DFT results

[DFT (PBEsol)] tetragonal In5 Li1 S4 Se4 (space group P-42m, tetragonal): D_calc = 4.696 g/cc, average nearest-neighbor distance = 2.495 angstrom, lattice parameter a = 5.633 angstrom, c-axis lattice parameter = 11.43 angstrom, average nearest-neighbor distance at the 4-coordinate Li site = 2.438 angstrom
[r2SCAN with HSE06 band edges] monoclinic K1 S5 Ta1 (space group P2_1/c, monoclinic), Br dopant on a S site, site 4e at 0.45 0.08 0.05: ZPL (h⁺ capture at q = 0) = 1.29 eV, crossing-point barrier for nonradiative multiphonon hole capture by the center in charge state 0 = 0.01 eV